First-principles data

According to r2SCAN, PdAu₂Ga₄ (C2/m) has a Bader partial charge averaged over Pd sites of -0.59 e, a Bader partial charge averaged over Au sites of -0.75 e and a Bader partial charge averaged over Ga sites of 0.52 e.

At the r²SCAN0 level, Ti substituting for La in LaCu3S3 (R-3) (1 in 4) shows a calculated largest energy gap near the Fermi level of 2.539 eV, a calculated electronic gap between occupied and empty levels of 2.539 eV, a cell spin magnetic moment of 1 Bohr magnetons and a largest local spin magnetic moment μ_spin of 0.964 Bohr magnetons.

At the r²SCAN+rVV10 level, C₉H₁₂ClN₃O₄ (P1̄) shows a first-neighbor distance r(H–Cl) of 2.09 angstrom.

At the r²SCAN+rVV10 level, R3̄ ZnTiO₃(0001) on a P6₃/mmc MoSe₂(0001) substrate shows an ideal work of separation of 0.475 J m⁻², a shortest distance across the interface of 2.83 angstrom and a dipole potential step across the interface of 0.552 eV.

According to r²SCAN+U, Zn₂Pd₃O₈ (C2/m) has a mass per unit volume of 6.57 g/cm³ and an energy relative to competing phases of 17 meV atom⁻¹.

At the r²SCAN+rVV10, from the optical spectrum level, Sr₁₆NiGa₄Si₂₇ (P6̄m2) (wavelength: 633, thickness: 10) shows a ħω_p (Drude) of 2.89 eV.

According to r2SCAN, Y₃Ni₆Sn₅ (Immm) has a ΔHf of -0.52 eV atom⁻¹.

According to PBEsol, CuZrF₆ (P1̄) has an atomic volume of 14.9 Å³ per atom.

At the HSE06 with spin–orbit coupling level, negative charge carriers (e⁻) in YSi₃N₅ (P2₁2₁2₁) shows a maximum S²σ/τ at 300 K of 16 ×10¹⁰ W/(m K² s), a maximum S²σ/τ at 600 K of 18 ×10¹⁰ W/(m K² s) and a maximum S²σ/τ at 900 K of 19 ×10¹⁰ W/(m K² s).

At the HSE06+D3 level, In₂SnS (I4̄2d) shows an atomic volume of 29.6 Å³ per atom.

According to r2SCAN, the (010) facet of Mg₄VN₄ (P1̄) (outermost layer Mg, subsurface Mg and 2 N, from the bulk band edges) has a valence band maximum below the vacuum level of 3.96 eV.

At the r²SCAN+rVV10 level, Cu3TaTe2Se2 (Cmm2) shows a hydrostatic pressure coefficient of the energy gap of -35.4 meV/GPa, a calculated V(dE_g/dV) of 1.41 eV, a calculated volume deformation potential of the minimum direct band gap of 1.82 eV and a hydrostatic bulk modulus of 39.7 GPa.

According to PET-MAD-S 1.6 (machine-learned potential), ordered Cd₀.₅Zn₀.₅S₀.₂₅Se₀.₇₅ (Amm2) has a min. optical phonon freq. at Γ (imag. as negative) of 39.72 cm⁻¹.

According to r²SCAN+rVV10, CsRbAgSb (Ama2) has a Sb quadrupolar coupling constant CQ (absolute value) of 123 MHz and a maximum antimony nuclear quadrupole resonance (NQR) frequency of 34.4 MHz.

At the r²SCAN shifted to the HSE06 gap with spin–orbit coupling level, CsNa₂BiCl₆ (R3) shows a RI (long-wavelength limit) of 1.82, an optical permittivity ε_opt of 3.31, an index of refraction n for 589 nm light of 1.88, a birefringence Δn at long wavelengths of 0.010, a birefringence at 589 nm of 0.013 and an Abbe number (νd) of 17.

At the HSE06 level, holes in KTbS2 (R-3m) shows a thermopower S with 1e+18 carriers/cm³ at 600 K of 652 μV/K, a thermopower S with 1e+19 carriers/cm³ at 600 K of 454 μV/K, a thermopower S with 1e+20 carriers/cm³ at 600 K of 260 μV/K and a thermopower S with 1e+21 carriers/cm³ at 600 K of 101 μV/K.